Calculated properties

At the PBEsol level, tetragonal Rh$_{2}$WMg (space group #123) shows a stiffness matrix element C13 of 129.7 GPa, a stiffness matrix element C33 of 217.4 GPa, a stiffness matrix element C44 of 122.9 GPa, a Poisson's ratio (Voigt–Reuss–Hill average) of 0.264, a longitudinal wave speed c$_{L}$ in a polycrystal of 5.178 km/s and a transverse wave speed c$_{T}$ in a polycrystalline solid of 2.931 km/s.
According to PBEsol, tetragonal Cu$_{7}$Fe (space group #139) has a stiffness matrix element C13 of 148.4 GPa, a stiffness matrix element C33 of 202.5 GPa, a stiffness matrix element C44 of 101.0 GPa, a largest on-site spin moment of 2.694 μB, a Poisson's ratio (Voigt–Reuss–Hill average) of 0.339 and a longitudinal wave speed c$_{L}$ in a polycrystal of 5.211 km/s.
According to PBEsol, tetragonal NiZr$_{3}$ (space group #123) has a stiffness matrix element C13 of 95.27 GPa, a stiffness matrix element C33 of 153.4 GPa, a stiffness matrix element C44 of 58.70 GPa, a Drude ħω_p (rms average over x, y and z) of 4.285 eV, an ω$_{p}$ (basal plane) of 4.353 eV and a bare c-axis plasma frequency ω$_{p}$,c of 4.147 eV.
According to PBEsol, Ag2ZnHfTe4 (space group I-4) has a stiffness matrix element C13 of 43.72 GPa, a stiffness matrix element C33 of 60.36 GPa, a stiffness matrix element C44 of 11.74 GPa, a Poisson's ratio (Voigt–Reuss–Hill average) of 0.401, a longitudinal wave speed c$_{L}$ in a polycrystal of 3.090 km/s and a transverse wave speed c$_{T}$ in a polycrystalline solid of 1.255 km/s.